hexagonal Y₃Ag₃Zn₂ in No. 189
functional: r2SCAN
electronic DOS at the Fermi energy: 0.94 per eV per atom